InCsBr$_{2}$ (space group Cmcm) by r²SCAN -> unit cell volume 615.2 Å³, number of atoms in the cell 16
IrTc$_{3}$ (space group P6$_{3}$/mmc) by r²SCAN -> unit cell volume (8 atoms) 113.1 Å³, volume per atom 14.14 Å³
olivine-type ScLiSiO$_{4}$ by r2SCAN+rVV10 -> unit cell volume 295.7 Å³, number of atoms in the cell 28
BaCaZr2O6 (space group R3) by r²SCAN -> unit cell volume (hexagonal axes) 423.6 Å³, number of formula units Z 3